DFT results

Crystal; Space group; Theory; Remark; Result
K2WCl4I2; I4/mmm; DFT (LDA); -; conventional cell volume (18 atoms) 492.9 Å³
FeAlO4; P21/c; MACE-MPA-0 (machine-learned potential); not the ground state; "conventional cell volume 116.4 Å³; number of formula units Z 2; volume per atom 9.701 Å³"